Simulation summary

* GeSi2P4 (space group P-1, #2): r2SCAN+rVV10 volume of the unit cell (Z = 10) 1184 Å³
* ε-gallium telluride: LDA volume of the unit cell (8 atoms) 234.7 Å³
* TaSi2 (space group Cmcm): r²SCAN volume of the unit cell 179.1 Å³, number of atoms in the cell 12
* Bi2O2Se (bismuth oxyselenide) (space group I4/mmm, #139): MACE-MPA-0 (machine-learned potential) volume of the unit cell 190.6 Å³, number of atoms in the cell 10
* NbSSe (space group P-6m2, #187): GFN1-xTB (tight binding) volume of the unit cell (6 atoms) 99.43 Å³
* Cd2HgS2Se (space group P1): r2SCAN+D3(BJ) volume of the unit cell (12 atoms) 273.6 Å³, volume per atom 22.80 Å³
* Zr2ZnSb3 (space group P-4m2, #115): r²SCAN volume of the unit cell 135.7 Å³, number of formula units Z 1
* SrCr2C2 (space group I4/mmm): MACE-MPA-0 (machine-learned potential) volume of the unit cell (10 atoms) 144.5 Å³
* Zr4GeSi (space group P4/mcc, #124): r²SCAN volume of the unit cell 236.6 Å³, number of atoms in the cell 12
* MnW3B8 (space group Fmmm, #69): HISS (remark: not the ground state) volume of the unit cell 412.0 Å³, number of atoms in the cell 48
* NpH4I5 (space group P1, #1): r2SCAN+rVV10 volume of the unit cell (20 atoms) 618.0 Å³
* α-tantalum hemicarbide: LDA volume of the unit cell 39.89 Å³, number of atoms in the cell 3
* Au2CdSnS4 (space group I-42m, #121): PBEsol+D3(BJ) volume of the unit cell 368.4 Å³, number of atoms in the cell 16
* YLaSi2 (space group Amm2, #38): r²SCAN volume of the unit cell (8 atoms) 191.5 Å³
* HfTa2O7 (space group Pa-3, #205): r²SCAN volume of the unit cell (Z = 4) 778.5 Å³
* ZrAg5O3 (space group P31m, #157): HSE06 volume of the unit cell (Z = 1) 141.9 Å³